First-principles data

Within DFT-r2SCAN, HfTiCSb [P-6m2, hexagonal] is found to have an unscreened Drude plasma energy of 4.75 eV, a lowest unscreened intraband plasma energy over electric-field directions of 3.58 eV, a lowest bulk plasmon energy of 19.17 eV, a localised surface plasmon Q factor (−ε_1/ε_2) for 633 nm light of 0.17, a solar absorptance of an opaque sample of 43 % and a luminous transmittance of a 10 nm thick film of 30 %.

KCeSe4 [P4/nbm, tetragonal] (T = 300 K) was studied in r2SCAN+rVV10, where its κ_L equals 2.0 W/m-K, its isotope-pure lattice thermal conductivity (LTC) equals 2.0 W/m-K, its κ_L at 100 nm grain size equals 1.6 W/m-K, its lattice thermal diffusivity equals 1.4 mm²/s, its isochoric heat capacity per unit volume equals 1.43 MJ/(m³ K) and its heat-capacity-weighted anharmonic phonon linewidth as a percentage of frequency equals 2.0.

Au7Cu2 [C2/m, monoclinic] was studied in BEEF-vdW, where its volume equals 17.3 Å^3/atom.

The (101) facet of Be2SnSiP4 [I-4, tetragonal] (terminated by Be over P and Sn) was studied in DFT-r2SCAN, where its work function Φ equals 5.21 eV.

ZrVN2 [P-6, hexagonal] was studied in DFT-PBEsol, where its volume equals 10.9 Å^3/atom.

Within DFT-r2SCAN, YSc5In3 [P63/mcm] is found to have a Curie temperature of 154 K, a magnetic transition temperature (MFA) of 243 K, an asymptotic Curie temperature of 243 K and a spin-wave bandwidth of 177 meV.

CsNa2Sn2Cl7 [Imm2, orthorhombic] was studied in r2SCAN+rVV10, where its absolute value of eQV_zz/h at the sodium nucleus equals 0.659 MHz, its frequency of the uppermost Na NQR line equals 0.353 MHz, its principal component of the electric field gradient at the tin site equals -5.83 ×10²¹ V/m² and its EFG asymmetry parameter η at the Sn site equals 0.01.

RuBr3 [C2/m, monoclinic] was studied in r2SCAN+rVV10 (remark: without LO-TO splitting), where its top zone-centre optical mode equals 242 cm^-1.

Within r2SCAN+rVV10, Ba4ZrAs4 [P42/nmc, tetragonal] (T = 300 K) is found to have an a-axis lattice thermal conductivity of a single 100 nm grain of 0.97 W/m-K, a b-axis κ_ph within one 100 nm crystallite of 0.97 W/m-K and a κ_L ∥ c (within one 100 nm grain) of 0.87 W/m-K.

Within r2SCAN+D3(BJ), AsSe [P21/c, monoclinic] (uniaxially strained by +1% along [010]) is found to have a calculated minimum direct band gap of 1.666 eV.

Lu4Zr3O12 [P-1, triclinic] was studied in r2SCAN+rVV10, where its maximum M_2 (longitudinal acoustic mode) equals 0.71 10⁻¹⁵ s³/kg, its maximum Brillouin figure of merit n⁷p²/(ρv) equals 88.6 10⁻⁹ m² s/kg, its pressure dependence of the mean index of refraction d⟨n⟩/dP equals 1.32 10⁻³ per GPa and its maximum stress-optic coefficient equals 6.40 per TPa.

In6GaAs7 [R3, rhombohedral] was studied in DFT-PBEsol, where its Voigt–Reuss–Hill shear modulus equals 27.78 GPa, its Young's modulus E in the Hill approximation equals 71.72 GPa, its elastic stiffness constant C11 equals 99.93 GPa, its elastic stiffness constant C12 equals 38.88 GPa, its elastic stiffness constant C13 equals 32.73 GPa and its elastic stiffness constant C33 equals 106.5 GPa.

Hf2Zr2CN3 [Pmm2, orthorhombic] (lattice fixed to that of Hf2Ti2CN3) was studied in DFT-PBEsol, where its ρ(300 K) equals 8.6 micro-ohm cm.

Pd8AgAs2 [Cm] was studied in DFT-r2SCAN, where its principal component of the electric field gradient at the silver site equals 4.71 ×10²¹ V/m², its EFG asymmetry parameter η at the Ag site equals 0.15, its principal component of the electric field gradient at the arsenic site equals -3.82 ×10²¹ V/m², its EFG asymmetry parameter η at the As site equals 0.91, its absolute value of eQV_zz/h at the arsenic nucleus equals 28.7 MHz and its frequency of the uppermost As NQR line equals 16.2 MHz.

Within r2SCAN+rVV10, C10H8Cl2CuN2 [P-1, triclinic] is found to have a rigidity modulus of 6.5 GPa, a Young's modulus of 17.1 GPa, a Poisson's coefficient ν of 0.32, a density of 1.96 g/cm3, a modulus of hydrostatic compression of 14.5 GPa and a universal anisotropy index (5G_V/G_R + K_V/K_R − 6) of 8.8.

Within DFT-r2SCAN, Pd4Pt2Bi [C2/m, monoclinic] is found to have a ρλ figure of merit along the worst transport axis of 13.1 ×10⁻¹⁶ Ω m².